{"compound": "Na2LiCoH6", "space_group": "P-3m1", "system": "neutral Li_Co center, 60-atom cell", "method": "DFT-r2SCAN", "net spin magnetic moment per cell [Bohr magnetons]": 2, "maximum atom-resolved spin moment [Bohr magnetons]": 0.218}
{"compound": "Au6InAl", "space_group": "C2/m", "method": "DFT-r2SCAN", "cell volume per atom [Å^3/atom]": 18.2}
{"compound": "Cu2NiSnO4", "space_group": "P2/m", "method": "r²SCAN+U", "phonon free energy at 50 K [meV/atom]": 62, "phonon free energy at 100 K [meV/atom]": 60, "phonon free energy at 200 K [meV/atom]": 48, "phonon free energy at 298 K [meV/atom]": 29, "phonon free energy at 600 K [meV/atom]": -65, "phonon free energy at 1000 K [meV/atom]": -247}
{"compound": "monoclinic LaTaO4", "space_group": "P21/c", "system": "interstitial O, in the growth that favours it most", "method": "r²SCAN with HSE06 band edges", "remark": "further charges may be stable", "midgap formation energy [eV]": 2.10}
{"compound": "LaBePuN3", "space_group": "P-1", "method": "DFT-r2SCAN", "hole effective mass along a direction 15° from [11−1] [mₑ]": 4.4, "hole effective mass at 23° from the normal to the ac plane [mₑ]": 22, "hole effective mass along a direction 2° from [101] [mₑ]": 30}
{"compound": "Ag2MgGaSe4", "space_group": "I-4", "method": "r²SCAN+rVV10", "nearest-neighbour bond length d(Ga–Se) [Å]": 2.40, "nearest-neighbour bond length d(Mg–Se) [Å]": 2.56, "nearest-neighbour bond length d(Ag–Se) [Å]": 2.59}
{"compound": "Ti4TaAl5", "space_group": "P4/mmm", "method": "MACE-MPA-0 (machine-learned potential)", "remark": "without LO-TO splitting", "highest Γ-point phonon frequency [cm⁻¹]": 289}
{"compound": "Nb2Mn5AlB2", "space_group": "P4/mbm", "method": "DFT-r2SCAN", "intraband plasma frequency [eV]": 2.72, "Fermi velocity vF (rms) [×10⁵ m/s]": 3.01, "product of resistivity and mean free path [×10⁻¹⁶ Ω m²]": 24.3, "smallest principal plasma frequency [eV]": 1.87, "highest plasma frequency ωp in any direction [eV]": 3.89, "ρλ product along the best axis [×10⁻¹⁶ Ω m²]": 13.3}
{"compound": "lithiotantite (LiTa3O8)", "system": "at 600 K", "method": "DFT-r2SCAN", "ω at 50% κph accumulation (100 nm grains) [cm⁻¹]": 55, "ω at 90% κph accumulation (100 nm grains) [cm⁻¹]": 159}
{"compound": "Mg4MnO5", "space_group": "C2/m", "method": "DFT-r2SCAN", "mean combined spin moment of each Mn atom and the polarization it induces [Bohr magnetons]": 4.97}
{"compound": "beta-RuP4", "space_group": "P-1", "method": "DFT-r2SCAN", "G [GPa]": 116, "E [GPa]": 280, "Poisson ratio": 0.20, "density [g/cc]": 4.79, "hydrostatic bulk modulus [GPa]": 157, "AU": 0.42, "experiment": "density = 4.84 g/cm³ (h (triclinic), 298 K, X-ray density)"}
{"compound": "K3Ag3As2", "space_group": "R-3m", "system": "Va_As center", "method": "r²SCAN+rVV10 with HSE06 band edges", "ε(0/+) − Ev [eV]": 1.49, "Ec − ε(0/+) [eV]": 0.15}
{"compound": "titanium diantimonide (TiSb2)", "space_group": "I4/mcm", "method": "DFT-r2SCAN", "Ti c-axis RMS displacement at 298 K [Å]": 0.074, "root-mean-square displacement of titanium perpendicular to the c axis at 298 K [Å]": 0.067, "Sb c-axis RMS displacement at 298 K [Å]": 0.094, "root-mean-square displacement of antimony perpendicular to the c axis at 298 K [Å]": 0.071}
{"compound": "InGaBr4", "space_group": "P2/c", "method": "r²SCAN+rVV10 and r²SCAN", "wavenumber ν̃ of the most intense IR line [cm⁻¹]": 259, "IR intensity of the most intense mode [km/mol]": 164, "total intensity of the IR-active modes [km/mol]": 605, "max. polar LO freq. [cm⁻¹]": 290}
{"compound": "LiMnFeO4", "space_group": "Imma", "method": "r²SCAN+U", "averaged Li self-IFC [N/m]": 67, "averaged Mn self-IFC [N/m]": 443, "averaged Fe self-IFC [N/m]": 254, "averaged O self-IFC [N/m]": 217}
{"compound": "WNi2Al", "space_group": "P4/mmm", "method": "DFT-PBEsol", "lowest optical-branch frequency at the BZ center (negative for an imaginary mode) [cm⁻¹]": 147.3, "phonon-limited in-plane resistivity ρab at 300 K [uOhm cm]": 15.19, "phonon resistivity ρph parallel to c at T = 300 K [uOhm cm]": 26.81, "λ": 0.581, "electron mean free path at 300 K [nm]": 4.676}